With r2SCAN+rVV10, we obtain for Pd3V4Te16 [C2/m, monoclinic] a V–Te nearest-neighbor distance of 2.58 angstrom and a Pd–Te nearest-neighbor distance of 2.68 angstrom.

Calculations on Ba2AuZn6Al [C2/m] with DFT (r2SCAN) yield an Au–Zn nearest-neighbor distance of 2.54 angstrom, a shortest Zn–Zn bond length of 2.55 angstrom, a Zn–Al nearest-neighbor distance of 2.58 angstrom and a Ba–Zn nearest-neighbor distance of 3.48 angstrom.